Computed values

formula	symmetry	functional	remark	result
monoclinic Nb$_{2}$CSe$_{2}$	C2/m	r²SCAN+D3(BJ)	-	cell volume V 173.1 Å³; number of atoms in the cell 10
La2NiGa3	Pmm2	HSEsol	-	cell volume V (6 atoms) 130.7 Å³; volume per atom 21.78 Å³
monoclinic Hg$_{3}$ZnS$_{2}$Se$_{2}$	C2	MACE-MPA-0 (machine-learned potential)	-	cell volume V 432.0 Å³; number of atoms in the cell 16
marcasite-type RuSb2	Pnnm	vdW-DF2	-	cell volume V (Z = 2) 146.0 Å³
cubic Bi$_{3}$SrTe$_{4}$	Pm$\bar{3}$m	r2SCAN meta-GGA	-	cell volume V 278.5 Å³; number of formula units Z 1
Al2BNP2	Cm	DFT (PBEsol)	-	cell volume V 166.1 Å³; number of atoms in the cell 12
BaInAu2Zn	I-4m2	HSE12s+SOC	-	cell volume V 249.3 Å³; number of formula units Z 2
tetragonal TiSiAs	P4/nmm	rev-vdW-DF2	-	cell volume V 94.44 Å³; number of formula units Z 2
tetragonal GeO$_{2}$	-	SOGGA	-	cell volume V 56.20 Å³; number of atoms in the cell 6; volume per atom 9.367 Å³
orthorhombic Co$_{2}$NbAs$_{3}$	Pnma	r²SCAN+rVV10	-	cell volume V 353.5 Å³; number of formula units Z 4
In2Hf4N3	P-3m1	r2SCAN meta-GGA	-	cell volume V (Z = 1) 137.7 Å³
CsRb2AgF4	Imm2	r2SCAN meta-GGA	-	cell volume V 349.9 Å³; number of atoms in the cell 16
tetragonal Ru$_{3}$Zr$_{2}$Hf	P4/mmm	r2SCAN meta-GGA	-	cell volume V 103.0 Å³; number of atoms in the cell 6; volume per atom 17.16 Å³
trigonal Zn$_{3}$HgMg$_{2}$Te$_{6}$	P3m1	PET-MAD-S 1.6 (machine-learned potential)	-	cell volume V (12 atoms) 375.9 Å³
cubic SnIrRhHf	F$\bar{4}$3m	DFT-LDA	-	cell volume V 263.3 Å³; number of formula units Z 4; volume per atom 16.46 Å³
trigonal CdCa$_{2}$O$_{3}$	P$\bar{3}$m1	MACE-MPA-0 (machine-learned potential)	-	cell volume V (6 atoms) 83.42 Å³
AlInP2	P3m1	MACE-MPA-0 (machine-learned potential)	-	cell volume V 263.1 Å³; number of atoms in the cell 12
Mg2HgIn2Bi	Pm	MACE-MPA-0 (machine-learned potential)	-	cell volume V (12 atoms) 308.2 Å³; volume per atom 25.68 Å³
trigonal NbLuTe$_{2}$	P$\bar{3}$m1	DFT (PBE)	-	cell volume V (4 atoms) 96.67 Å³
C5H6O2	P21/c	r²SCAN+D3(BJ)	doubtful: two programs disagree under rVV10	cell volume V 886.3 Å³; number of formula units Z 8; volume per atom 8.522 Å³
NiSi	P63/mmc	GFN1-xTB (tight binding)	-	cell volume V (Z = 2) 56.73 Å³; volume per atom 14.18 Å³
trigonal TiHf$_{2}$Lu$_{3}$C$_{4}$	P$\bar{3}$m1	r2SCAN meta-GGA	-	cell volume V (Z = 4) 641.2 Å³
hexagonal Nb$_{2}$BSe	P6$_{3}$/mmc	r2SCAN meta-GGA	-	cell volume V (Z = 2) 121.8 Å³
orthorhombic Zn$_{2}$AcPAs$_{2}$N$_{2}$	Fmm2	PET-OMat-S (machine-learned potential)	-	cell volume V 569.1 Å³; number of atoms in the cell 32; volume per atom 17.78 Å³
orthorhombic GeC$_{2}$O$_{6}$	C222	DFT (PBE)	-	cell volume V 194.0 Å³; number of formula units Z 2; volume per atom 10.78 Å³
monoclinic TiZrGe$_{2}$Si$_{2}$	C2	r2SCAN meta-GGA	-	cell volume V 194.3 Å³; number of formula units Z 2
monoclinic MgInLaTeSe$_{2}$	Pm	r2SCAN meta-GGA	-	cell volume V 410.6 Å³; number of atoms in the cell 12
tetragonal Mo$_{2}$Hf$_{2}$N	P4/nmm	r2SCAN meta-GGA	-	cell volume V 151.5 Å³; number of atoms in the cell 10
monoclinic W$_{2}$NbTa	P2/m	DFT (PBE)	-	cell volume V 67.92 Å³; number of atoms in the cell 4
orthorhombic Na$_{2}$KP	Immm	PET-OMat-S (machine-learned potential)	-	cell volume V 192.1 Å³; number of atoms in the cell 8
antiperovskite Sr3SnO	Pm-3m	LAK	-	cell volume V 140.5 Å³; number of formula units Z 1
tetragonal CuRuHfSi$_{2}$	I$\bar{4}$m2	r²SCAN+rVV10	-	cell volume V (10 atoms) 144.0 Å³